HSE06 + SOC predicts that electrons in NbSiSb in P4/nmm has a Seebeck coefficient α for a doping density of 1e+18/cm³ at 300 K of -9 uV/K, a Seebeck coefficient α for a doping density of 1e+19/cm³ at 300 K of -9 uV/K and a Seebeck coefficient α for a doping density of 1e+20/cm³ at 300 K of -9 uV/K. HSE06 + SOC gives holes in the valence band of CaMg5Bi4 in #164 a Seebeck coefficient α for a doping density of 1e+18/cm³ at 300 K of -56 uV/K, a Seebeck coefficient α for a doping density of 1e+19/cm³ at 300 K of -13 uV/K and a Seebeck coefficient α for a doping density of 1e+20/cm³ at 300 K of 57 uV/K. r²SCAN + SOC predicts that free carriers (electrons) in K4Be3O5 in #15 has a Seebeck coefficient α for a doping density of 1e+18/cm³ at 300 K of -409 uV/K, a Seebeck coefficient α for a doping density of 1e+19/cm³ at 300 K of -218 uV/K and a Seebeck coefficient α for a doping density of 1e+20/cm³ at 300 K of -68 uV/K. r²SCAN + SOC gives free carriers (electrons) in wurtzite gallium nitride a Seebeck coefficient α for a doping density of 1e+18/cm³ at 300 K of -280 uV/K, a Seebeck coefficient α for a doping density of 1e+19/cm³ at 300 K of -111 uV/K and a Seebeck coefficient α for a doping density of 1e+20/cm³ at 300 K of -29 uV/K. HSE06 + SOC predicts that free carriers (electrons) in hexagonal perovskite Ba3MgSb2O9 has a Seebeck coefficient α for a doping density of 1e+18/cm³ at 300 K of -372 uV/K, a Seebeck coefficient α for a doping density of 1e+19/cm³ at 300 K of -185 uV/K and a Seebeck coefficient α for a doping density of 1e+20/cm³ at 300 K of -59 uV/K. r²SCAN + SOC gives holes in the valence band of Si2BP in #122 (remark: The undoped crystal's own electrons and holes change the coefficient by 10 μV/K or more up to 10¹⁸ per cm³ at 600 K and up to 10¹⁹ at 900 K, and the second set's often at heavier doping and lower temperature too. Those values hang on the gap, and on giving electrons and holes the same relaxation time. r2SCAN usually makes a gap too narrow. HSE06 gives these bands a gap of 0.93 eV) a Seebeck coefficient α for a doping density of 1e+18/cm³ at 300 K of 488 uV/K, a Seebeck coefficient α for a doping density of 1e+19/cm³ at 300 K of 294 uV/K, a Seebeck coefficient α for a doping density of 1e+20/cm³ at 300 K of 131 uV/K and a Seebeck coefficient α for a doping density of 1e+21/cm³ at 300 K of 44 uV/K. r²SCAN + SOC predicts that holes in the valence band of wurtzite cadmium selenide (remark: The undoped crystal's own electrons and holes change the coefficient by 10 μV/K or more up to 10¹⁸ per cm³ at 900 K, and the second set's often at heavier doping and lower temperature too. Those values hang on the gap, and on giving electrons and holes the same relaxation time. r2SCAN usually makes a gap too narrow. HSE06 gives these bands a gap of 1.45 eV) has a Seebeck coefficient α for a doping density of 1e+18/cm³ at 300 K of 512 uV/K, a Seebeck coefficient α for a doping density of 1e+19/cm³ at 300 K of 318 uV/K, a Seebeck coefficient α for a doping density of 1e+20/cm³ at 300 K of 144 uV/K and a Seebeck coefficient α for a doping density of 1e+21/cm³ at 300 K of 45 uV/K. r²SCAN + SOC gives holes in CsCeCuS3 in Cmcm (remark: The undoped crystal's own electrons and holes change the coefficient by 10 μV/K or more up to 10¹⁸ per cm³ at 600 K and up to 10¹⁹ at 900 K, and the second set's often at heavier doping and lower temperature too. Those values hang on the gap, and on giving electrons and holes the same relaxation time. r2SCAN usually makes a gap too narrow) a Seebeck coefficient α for a doping density of 1e+18/cm³ at 300 K of 598 uV/K, a Seebeck coefficient α for a doping density of 1e+19/cm³ at 300 K of 401 uV/K, a Seebeck coefficient α for a doping density of 1e+20/cm³ at 300 K of 213 uV/K and a Seebeck coefficient α for a doping density of 1e+21/cm³ at 300 K of 90 uV/K. r²SCAN + SOC predicts that free carriers (electrons) in anti-Ruddlesden-Popper Ca4Sb2O in #139 has a Seebeck coefficient α for a doping density of 1e+18/cm³ at 300 K of -346 uV/K, a Seebeck coefficient α for a doping density of 1e+19/cm³ at 300 K of -163 uV/K and a Seebeck coefficient α for a doping density of 1e+20/cm³ at 300 K of -49 uV/K. HSE06 + SOC predicts that holes in the valence band of melilite-type Ba2MgGe2O7 (remark: The holes are so heavy that they may hop rather than move in bands, which the calculation assumes) has a Seebeck coefficient α for a doping density of 1e+18/cm³ at 300 K of 790 uV/K, a Seebeck coefficient α for a doping density of 1e+19/cm³ at 300 K of 591 uV/K, a Seebeck coefficient α for a doping density of 1e+20/cm³ at 300 K of 393 uV/K and a Seebeck coefficient α for a doping density of 1e+21/cm³ at 300 K of 193 uV/K. HSE06 + SOC predicts that holes in the valence band of Mg3WN4 in #31 has a Seebeck coefficient α for a doping density of 1e+18/cm³ at 300 K of 682 uV/K, a Seebeck coefficient α for a doping density of 1e+19/cm³ at 300 K of 484 uV/K, a Seebeck coefficient α for a doping density of 1e+20/cm³ at 300 K of 291 uV/K and a Seebeck coefficient α for a doping density of 1e+21/cm³ at 300 K of 132 uV/K. HSE06 + SOC predicts that holes in the valence band of PbCl2-type thorium disulfide has a Seebeck coefficient α for a doping density of 1e+18/cm³ at 300 K of 439 uV/K, a Seebeck coefficient α for a doping density of 1e+19/cm³ at 300 K of 254 uV/K, a Seebeck coefficient α for a doping density of 1e+20/cm³ at 300 K of 130 uV/K and a Seebeck coefficient α for a doping density of 1e+21/cm³ at 300 K of 62 uV/K. r²SCAN + SOC predicts that electrons in Ti2TlC in P63/mmc (remark: The undoped crystal's own electrons and holes change the coefficient by 10 μV/K or more up to 10²¹ per cm³ at 300 K, up to 10²¹ at 600 K and up to 10²¹ at 900 K, and the second set's often at heavier doping and lower temperature too. Those values, of which some even have their sign reversed, hang on the overlap, and on giving electrons and holes the same relaxation time. r2SCAN can close a real gap. HSE06 gives these bands no gap) has a Seebeck coefficient α for a doping density of 1e+18/cm³ at 300 K of 10 uV/K, a Seebeck coefficient α for a doping density of 1e+19/cm³ at 300 K of 10 uV/K, a Seebeck coefficient α for a doping density of 1e+20/cm³ at 300 K of 10 uV/K and a Seebeck coefficient α for a doping density of 1e+21/cm³ at 300 K of 9 uV/K. HSE06 + SOC gives holes in the valence band of Cs3(B12H12)Cl in #166 a Seebeck coefficient α for a doping density of 1e+18/cm³ at 300 K of 768 uV/K, a Seebeck coefficient α for a doping density of 1e+19/cm³ at 300 K of 570 uV/K, a Seebeck coefficient α for a doping density of 1e+20/cm³ at 300 K of 371 uV/K and a Seebeck coefficient α for a doping density of 1e+21/cm³ at 300 K of 175 uV/K. r²SCAN + SOC predicts that electrons in BeAl2SiN4 in I-42m has a Seebeck coefficient α for a doping density of 1e+18/cm³ at 300 K of -372 uV/K, a Seebeck coefficient α for a doping density of 1e+19/cm³ at 300 K of -185 uV/K and a Seebeck coefficient α for a doping density of 1e+20/cm³ at 300 K of -74 uV/K. HSE06 + SOC predicts that electrons in BaAg2SiSeS3 in P1 has a Seebeck coefficient α for a doping density of 1e+18/cm³ at 300 K of -328 uV/K, a Seebeck coefficient α for a doping density of 1e+19/cm³ at 300 K of -148 uV/K and a Seebeck coefficient α for a doping density of 1e+20/cm³ at 300 K of -45 uV/K. r²SCAN + SOC predicts that holes in the valence band of marcasite-type iron diphosphide (remark: The undoped crystal's own electrons and holes change the coefficient by 10 μV/K or more up to 10¹⁹ per cm³ at 600 K and up to 10²⁰ at 900 K, and the second set's often at heavier doping and lower temperature too. Those values, of which some even have their sign reversed, hang on the gap, and on giving electrons and holes the same relaxation time. r2SCAN usually makes a gap too narrow. HSE06 gives these bands a gap of 1.54 eV) has a Seebeck coefficient α for a doping density of 1e+18/cm³ at 300 K of 722 uV/K, a Seebeck coefficient α for a doping density of 1e+19/cm³ at 300 K of 524 uV/K, a Seebeck coefficient α for a doping density of 1e+20/cm³ at 300 K of 330 uV/K and a Seebeck coefficient α for a doping density of 1e+21/cm³ at 300 K of 160 uV/K. HSE06 + SOC predicts that holes in the valence band of ordered Mg0.25Hg0.75Se in #215 has a Seebeck coefficient α for a doping density of 1e+18/cm³ at 300 K of 510 uV/K, a Seebeck coefficient α for a doping density of 1e+19/cm³ at 300 K of 314 uV/K, a Seebeck coefficient α for a doping density of 1e+20/cm³ at 300 K of 137 uV/K and a Seebeck coefficient α for a doping density of 1e+21/cm³ at 300 K of 47 uV/K. HSE06 + SOC predicts that electrons in LiAlCl4 in P21/c has a Seebeck coefficient α for a doping density of 1e+18/cm³ at 300 K of -398 uV/K, a Seebeck coefficient α for a doping density of 1e+19/cm³ at 300 K of -207 uV/K and a Seebeck coefficient α for a doping density of 1e+20/cm³ at 300 K of -67 uV/K. HSE06 + SOC predicts that holes in the valence band of LaPdP in #194 has a Seebeck coefficient α for a doping density of 1e+18/cm³ at 300 K of -7 uV/K, a Seebeck coefficient α for a doping density of 1e+19/cm³ at 300 K of -7 uV/K, a Seebeck coefficient α for a doping density of 1e+20/cm³ at 300 K of -6 uV/K and a Seebeck coefficient α for a doping density of 1e+21/cm³ at 300 K of 13 uV/K. r²SCAN + SOC predicts that free carriers (electrons) in KHgAs in #194 (remark: The undoped crystal's own electrons and holes change the coefficient by 10 μV/K or more up to 10¹⁹ per cm³ at 300 K, up to 10¹⁹ at 600 K and up to 10²⁰ at 900 K, and the second set's often at heavier doping and lower temperature too. Those values hang on the gap, and on giving electrons and holes the same relaxation time. r2SCAN usually makes a gap too narrow) has a Seebeck coefficient α for a doping density of 1e+18/cm³ at 300 K of -83 uV/K, a Seebeck coefficient α for a doping density of 1e+19/cm³ at 300 K of -113 uV/K and a Seebeck coefficient α for a doping density of 1e+20/cm³ at 300 K of -53 uV/K. r²SCAN + SOC gives free carriers (electrons) in InPS4 in #82 a Seebeck coefficient α for a doping density of 1e+18/cm³ at 300 K of -492 uV/K, a Seebeck coefficient α for a doping density of 1e+19/cm³ at 300 K of -309 uV/K, a Seebeck coefficient α for a doping density of 1e+20/cm³ at 300 K of -171 uV/K and a Seebeck coefficient α for a doping density of 1e+21/cm³ at 300 K of -65 uV/K. r²SCAN + SOC gives electrons in ZnBeTe2 in P-4m2 a Seebeck coefficient α for a doping density of 1e+18/cm³ at 300 K of -348 uV/K, a Seebeck coefficient α for a doping density of 1e+19/cm³ at 300 K of -164 uV/K, a Seebeck coefficient α for a doping density of 1e+20/cm³ at 300 K of -56 uV/K and a Seebeck coefficient α for a doping density of 1e+21/cm³ at 300 K of -48 uV/K. r²SCAN + SOC predicts that holes in Sb(SeO3)F in P21/m has a Seebeck coefficient α for a doping density of 1e+18/cm³ at 300 K of 648 uV/K, a Seebeck coefficient α for a doping density of 1e+19/cm³ at 300 K of 450 uV/K, a Seebeck coefficient α for a doping density of 1e+20/cm³ at 300 K of 260 uV/K and a Seebeck coefficient α for a doping density of 1e+21/cm³ at 300 K of 119 uV/K. r²SCAN + SOC gives free carriers (electrons) in C26H32N4O8Zn in #2 a Seebeck coefficient α for a doping density of 1e+18/cm³ at 300 K of -681 uV/K, a Seebeck coefficient α for a doping density of 1e+19/cm³ at 300 K of -483 uV/K, a Seebeck coefficient α for a doping density of 1e+20/cm³ at 300 K of -284 uV/K and a Seebeck coefficient α for a doping density of 1e+21/cm³ at 300 K of -91 uV/K. HSE06 + SOC predicts that free carriers (electrons) in PtSiS in #29 has a Seebeck coefficient α for a doping density of 1e+18/cm³ at 300 K of -413 uV/K, a Seebeck coefficient α for a doping density of 1e+19/cm³ at 300 K of -229 uV/K, a Seebeck coefficient α for a doping density of 1e+20/cm³ at 300 K of -96 uV/K and a Seebeck coefficient α for a doping density of 1e+21/cm³ at 300 K of -33 uV/K. HSE06 + SOC gives holes in the valence band of calcium molybdate in #12 (remark: The holes are so heavy that they may hop rather than move in bands, which the calculation assumes) a Seebeck coefficient α for a doping density of 1e+18/cm³ at 300 K of 748 uV/K, a Seebeck coefficient α for a doping density of 1e+19/cm³ at 300 K of 550 uV/K, a Seebeck coefficient α for a doping density of 1e+20/cm³ at 300 K of 351 uV/K and a Seebeck coefficient α for a doping density of 1e+21/cm³ at 300 K of 154 uV/K. r²SCAN + SOC gives holes in HgCd5O6 in C2/m (remark: The undoped crystal's own electrons and holes change the coefficient by 10 μV/K or more up to 10²¹ per cm³ at 300 K, up to 10²¹ at 600 K and up to 10²¹ at 900 K, and the second set's often at heavier doping and lower temperature too. Those values hang on the overlap, and on giving electrons and holes the same relaxation time. r2SCAN can close a real gap) a Seebeck coefficient α for a doping density of 1e+18/cm³ at 300 K of 3 uV/K, a Seebeck coefficient α for a doping density of 1e+19/cm³ at 300 K of 6 uV/K, a Seebeck coefficient α for a doping density of 1e+20/cm³ at 300 K of 28 uV/K and a Seebeck coefficient α for a doping density of 1e+21/cm³ at 300 K of 98 uV/K. HSE06 + SOC predicts that electrons in NbSe2Cl2 in P-1 has a Seebeck coefficient α for a doping density of 1e+18/cm³ at 300 K of -662 uV/K, a Seebeck coefficient α for a doping density of 1e+19/cm³ at 300 K of -464 uV/K, a Seebeck coefficient α for a doping density of 1e+20/cm³ at 300 K of -269 uV/K and a Seebeck coefficient α for a doping density of 1e+21/cm³ at 300 K of -88 uV/K. HSE06 + SOC predicts that electrons in AgInHfS4 in Imma has a Seebeck coefficient α for a doping density of 1e+18/cm³ at 300 K of -366 uV/K, a Seebeck coefficient α for a doping density of 1e+19/cm³ at 300 K of -180 uV/K and a Seebeck coefficient α for a doping density of 1e+20/cm³ at 300 K of -56 uV/K. r²SCAN + SOC predicts that free carriers (electrons) in GaGeO3 in #162 has a Seebeck coefficient α for a doping density of 1e+18/cm³ at 300 K of -339 uV/K, a Seebeck coefficient α for a doping density of 1e+19/cm³ at 300 K of -156 uV/K and a Seebeck coefficient α for a doping density of 1e+20/cm³ at 300 K of -43 uV/K. r²SCAN + SOC gives holes in YAgO2 in P63/mmc a Seebeck coefficient α for a doping density of 1e+18/cm³ at 300 K of 798 uV/K, a Seebeck coefficient α for a doping density of 1e+19/cm³ at 300 K of 599 uV/K, a Seebeck coefficient α for a doping density of 1e+20/cm³ at 300 K of 401 uV/K and a Seebeck coefficient α for a doping density of 1e+21/cm³ at 300 K of 203 uV/K.